| Crystal | System | Method | Remark | Result |
|---|---|---|---|---|
| melt-quenched amorphous lanthanum-oxygen (40 at.% La and 60 at.% O) | Zn(La) | HSE | this method missed its lab check; a learned potential made the glass | standard deviation over sites of the vertical level above valence band (charge 0 to -1) 0.26 eV |
| amorphous Al2SiO5 | C on O's site | HSE | this method missed its lab check; a learned potential made the glass; HSE06 spreads holes too much in silica | standard deviation over sites of the vertical level above valence band (charge +2 to +1) 0.63 eV; standard deviation over sites of the vertical level above valence band (charge +1 to 0) 0.22 eV; standard deviation over sites of the vertical level above valence band (charge 0 to +1) 0.27 eV; standard deviation over sites of the vertical level above valence band (charge 0 to -1) 0.81 eV; standard deviation over sites of the vertical level above valence band (charge -1 to 0) 0.48 eV; standard deviation over sites of the vertical level above valence band (charge -1 to -2) 0.67 eV |
| melt-quenched amorphous silicon-nitrogen-oxygen (40 at.% Si, 40 at.% N and 20 at.% O) | vanadium at the Si position | HSE | this method missed its lab check in oxides; a learned potential made the glass | standard deviation over sites of the vertical level above valence band (charge +1 to 0) 0.77 eV; standard deviation over sites of the vertical level above valence band (charge 0 to -1) 0.57 eV; standard deviation over sites of the vertical level above valence band (charge -1 to 0) 0.59 eV; standard deviation over sites of the vertical level above valence band (charge -2 to -1) 1.04 eV |